r2SCAN predicts that ZrFeRuSn (space group F-43m) has a cell volume V (16 atoms) of 264.0 Å³. PBEsol predicts that B2AlN3 (space group Cm) has a conventional cell volume of 177.1 Å³ and a number of atoms in the cell of 24. PBEsol predicts that Hf₅CN₄ (space group R3̄m, #166) has a unit-cell volume (hexagonal axes, Z = 3) of 345.2 Å³. PET-OMAD-S (machine-learned potential) predicts that V4SiGe3 (space group R3) has a unit cell volume (hexagonal axes) of 328.3 Å³, a number of formula units Z of 3 and a volume per atom of 13.68 Å³. PET-OMAD-S (machine-learned potential) predicts that Al₂B₄SbAs₅ (space group Cm, #8) has a cell volume V of 410.3 Å³ and a number of atoms in the cell of 24. r²SCAN+rVV10 predicts that TeO (space group P2₁2₁2₁, #19) has a unit cell volume of 146.1 Å³ and a number of atoms in the cell of 8. PBE+U predicts that the cobalt indium iron oxide Co₃InFeO₆ (space group Cm, #8) has a unit cell volume (22 atoms) of 270.2 Å³. r2SCAN predicts that CsRbBa2Hf2Ta2O12 (space group P-4m2) has a unit cell volume (20 atoms) of 281.4 Å³. r²SCAN+rVV10 predicts that YBF (space group Cmcm, #63) has a volume of the conventional unit cell (12 atoms) of 157.1 Å³. r2SCAN gives Li2CdSiO4 (space group Pmn21) a cell volume V of 174.7 Å³ and a number of formula units Z of 2. PBEsol+D3(BJ) predicts that InGeS₃ (space group P3̄1m, #162) has a unit cell volume of 212.2 Å³, a number of formula units Z of 2 and a volume per atom of 21.22 Å³. SevenNet-0 (machine-learned potential) predicts that AlGe₂TaO₈ (space group I4̄m2, #119) has a cell volume of 258.8 Å³ and a number of atoms in the cell of 24.